crystal  space group  case  method  remark  result
AuFePd  #63  -  r²SCAN  -  interband ε_2 at 3 eV 15; interband ε_2 at 5 eV 5.6
stannite Cu2SiTe4Zn  #121  Al-for-Si substitution, growth conditions giving the lowest defect formation energy  r²SCAN+rVV10 with HSE06 band edges  -  formation energy (E_F = E_g/2) -0.05 eV
C10H16Cl4Se  #15  -  r²SCAN+rVV10  -  ΔE_f -0.20 eV/atom
Fr2ZrW3O12  C2  W vacancy, site 2b at 0 0.48 0.5  HSE  further charges may be stable  (2+/+) level relative to the valence band maximum 0.56 eV; (2+/+) level's depth below the conduction band minimum 3.83 eV; (+/0) level relative to the valence band maximum 1.95 eV; (+/0) level's depth below the conduction band minimum 2.43 eV; (0/-) level relative to the valence band maximum 2.20 eV; (0/-) level's depth below the conduction band minimum 2.19 eV
CaCuSi3  #107  -  PET-MAD-S 1.6 (machine-learned potential)  without LO-TO splitting  ω_max(Γ) 396 1/cm
Co4La3Si4  #71  -  r²SCAN  -  ΔE_f -0.54 eV/atom
BaO8Sr2V2  #166  -  r²SCAN  -  bulk-to-shear modulus ratio 2.19; longitudinal sound velocity v_L 5.42 km/s; sound velocity v_T (shear mode) 2.88 km/s; Debye-averaged speed of sound 3.22 km/s; Debye temperature 393 K; minimum phonon thermal conductivity 1.0 W m-1 K-1
AlAsIn2Se3  #8  -  r²SCAN and r²SCAN+rVV10  signs depend on the cell's orientation  linear electrooptic coefficient r42 (electronic only) -3.99 pm/V; linear electrooptic coefficient r23 (electronic only) -4.08 pm/V; linear electrooptic coefficient r11 (electronic only) 3.54 pm/V; linear electrooptic coefficient r31 (electronic only) -1.59 pm/V; linear electrooptic coefficient r51 (electronic only) 1.87 pm/V; linear electrooptic coefficient r53 (electronic only) -1.71 pm/V
C12H14N4O2  #14  -  r²SCAN+rVV10  -  hole effective mass at 4° from [101] 7.4 mₑ; effective hole mass parallel to b 18 mₑ; hole effective mass at 4° from [10−1] 23 mₑ
Be3HgTe4  #215  -  r²SCAN  -  cell volume per atom 25.6 Å³ per atom
C10H10Br4Cl2CuN2  #15  -  r²SCAN+rVV10  -  Cu quadrupolar coupling constant C_Q (absolute value) 81.2 MHz; highest ν_NQR(Cu) 40.6 MHz; electric field gradient V_zz at Cl 35.9 ×10²¹ V/m²; chlorine electric field gradient (EFG) asymmetry parameter 0.24; Cl quadrupolar coupling constant C_Q (absolute value) 70.9 MHz; highest ν_NQR(Cl) 35.8 MHz
SSb3Zr5  #193  dilute Si dopant  r²SCAN  it replaces Sb; with a chemical potential of -0.97 eV for the replaced atom  heat of solution with respect to the pure elemental solute -0.99 eV